First-principles data

| Formula | Symmetry | Functional | Remark | Result |
|---|---|---|---|---|
| InSi | P63mc, #186 | DFT-LDA | - | cell volume V (4 atoms) 101.6 Å³ |
| AsIMg2 | P3m1, #156 | GGA-PBEsol | - | cell volume V 105.4 Å³; number of atoms in the cell 4 |
| Mg2AgPtSb2 | P-4m2 | LAK | - | cell volume V (6 atoms) 136.9 Å³ |
| yttrium cobalt germanide (YCoGe2) | Cmcm, #63 | r²SCAN | - | cell volume V (16 atoms) 280.3 Å³ |
| cubic CsHgCl3 | Pm-3m | r2SCAN+rVV10 | - | cell volume V (5 atoms) 147.3 Å³ |
| Ta5W intermetallic | P4/mmm, #123 | HSE12+SOC | - | cell volume V 106.7 Å³; number of formula units Z 1 |
| CGe2 | I-4m2, #119 | DFT-LDA | - | cell volume V 179.1 Å³; number of formula units Z 4 |
| Pb2SeTe | P-1, #2 | GGA-PBEsol | doubtful: it relaxed to a cell whose proportions differ from the given one's by over 8% | cell volume V 246.5 Å³; number of formula units Z 2 |